First-principles data

Compound & Symmetry & Functional & Remark & Result \\
\hline
Mo4RuAlN2 & P-6m2 & PET-MAD-S 1.6 (machine-learned potential) & - & unit cell volume 99.88 Å³; number of atoms in the cell 8 \\
LaYMg2Cd4 & P4/mmm & r2SCAN+D3(BJ) & - & unit cell volume (8 atoms) 189.9 Å³ \\
NbMn2 & P63/mmc & SCAN & - & unit cell volume (12 atoms) 173.3 Å³ \\
NiP2O7 & C2 & r2SCAN+U & - & unit cell volume 233.8 Å³; number of formula units Z 2 \\
Pd2TeS6 & P-1 & HSE06+D3 & - & unit cell volume (9 atoms) 175.6 Å³ \\
MnRh5Cu2 & I4/mmm & DFT-r2SCAN & doubtful & unit cell volume 211.6 Å³; number of atoms in the cell 16 \\
HfNbRuZn & I4/mmm & DFT (LDA) & - & unit cell volume 254.6 Å³; number of formula units Z 4 \\
Ga2Te3 & Fddd & DFT-PBEsol & - & unit cell volume 2105 Å³; number of atoms in the cell 80 \\
RhPdP & Pnma & DFT-r2SCAN & - & unit cell volume (Z = 4) 165.5 Å³ \\
LiPtAl2 & Fm-3m & DFT-r2SCAN & - & unit cell volume (16 atoms) 221.1 Å³; volume per atom 13.82 Å³ \\
Zr3Ag2AuAl3 & P-62m & DFT (LDA) & - & unit cell volume 160.8 Å³; number of atoms in the cell 9 \\
Al2NP & Pmma & HSE06+D3 & - & unit cell volume 112.8 Å³; number of atoms in the cell 8 \\
Ta2Ni & P4/nmm & EAM (force field) & - & unit cell volume 93.60 Å³; number of atoms in the cell 6 \\
perovskite BaZrS3 & Pnma & HSEsol & - & unit cell volume (20 atoms) 485.6 Å³ \\
LaRu2P2 & I4/mmm & DFT-PBEsol & - & unit cell volume (Z = 2) 170.5 Å³ \\
Zr6AgIn & Pm-3 & vdW-DF-cx & - & unit cell volume (8 atoms) 169.9 Å³ \\
La2MgBeS5 & Cmc21 & DFT-PBE & - & unit cell volume 749.2 Å³; number of atoms in the cell 36; volume per atom 20.81 Å³ \\
LiVOsSn & F-43m & MS-PBEl & - & unit cell volume (16 atoms) 235.4 Å³ \\
MnNb3O6 & C2/m & DFT-r2SCAN & - & unit cell volume 471.6 Å³; number of formula units Z 4; volume per atom 11.79 Å³ \\
Tl4InGa3Se8 & P-42m & DFT-r2SCAN & - & unit cell volume (16 atoms) 436.2 Å³ \\
RbCd2 & Imma & DFT (LDA) & - & unit cell volume (12 atoms) 360.5 Å³; volume per atom 30.04 Å³ \\
Na2SrBiF & P4/mmm & DFT-r2SCAN & - & unit cell volume 120.6 Å³; number of formula units Z 1; volume per atom 24.11 Å³ \\
GaSb & P42/mnm & DFT-r2SCAN & - & unit cell volume 244.3 Å³; number of formula units Z 4 \\
ZrTiO4 & P-3m1 & DFT (LDA) & - & unit cell volume 73.37 Å³; number of atoms in the cell 6 \\